Zn$_2$Rh$_2$Mg, thin (100)-oriented layer, about 14 Å thick (on the ordered crystal's own axes) by HSE06 -> calculated bandgap energy 0.00 eV
CeLiOTe (P4/nmm) by r2SCAN -> V$_{zz}$(Li) -0.043 ×10²¹ V/m², η$_Q$(Li) 0.05, unsigned quadrupole coupling constant (QCC) of Li 0.042 MHz, highest pure quadrupole resonance frequency of lithium 0.021 MHz, V$_{zz}$(O) -0.31 ×10²¹ V/m², η$_Q$(O) 0.74
Au$_8$Ag$_2$Mn (C2/m) by r2SCAN -> net magnetization 0.41 μ_B/atom
film of AlP(100) on ZnSnP$_2$(100), coincidence cell 3 by r2SCAN+rVV10 (remark: not checked against measurements) -> valence-band edge of AlP above that of ZnSnP$_2$ -0.76 eV, conduction-band edge of AlP above that of ZnSnP$_2$ -0.17 eV
BeGeN$_2$ (Pna2$_1$), temperature: 300, mass of: Be, mass: 72.6 by Boltzmann equation in r2SCAN, with Be's mass set to 72.6 -> r2SCAN Boltzmann-transport lattice thermal conductivity κ$_{lat}$ at 300 K, averaged over x, y and z, with the mass of one element artificially changed 55.28 W m-1 K-1, phonon thermal conductivity κ$_{ph}$ in the highest-κ direction at 300 K, from the Boltzmann equation with r2SCAN and a modified mass for one element 56.28 W m-1 K-1, r2SCAN BTE phonon thermal conductivity κ$_{ph}$ in the direction of poorest heat conduction at 300 K, with one element assigned a different mass 53.36 W m-1 K-1, ratio of maximum to minimum directional lattice thermal conductivity at 300 K from the Boltzmann transport equation with r2SCAN and an altered atomic mass for one element 1.05, isotopically pure average lattice thermal conductivity at 300 K (r2SCAN, BTE, one element's mass changed) 57.60 W m-1 K-1, mean relative phonon linewidth at 300 K (BTE, r2SCAN, one element's mass changed) 0.51 %
P41212 SiO2(101)/I222 Ag2BaSnSe4(010) stack by r2SCAN+rVV10 -> work of separation (WoS) 1.52 J/m², shortest distance across the interface 2.09 Å, interfacial dipole 1.02 eV
Rb$_2$HgO$_2$(001) on top of Ca$_3$WO$_6$(001) by r2SCAN+rVV10 -> work of separation (WoS) 0.97 J/m², shortest distance across the interface 2.33 Å, interfacial dipole -3.95 eV
Ca$_3$Li$_4$Si$_2$N$_6$ (C2/m), neutral Li vacancy defect, 30-atom cell by r2SCAN+D3(BJ)-ATM (remark: doubtful: the moment doesn't fit the electron count, so bands are partly filled on this k-mesh) -> total magnetic moment per cell 0.666 μB, largest atomic spin magnetic moment 0.078 μB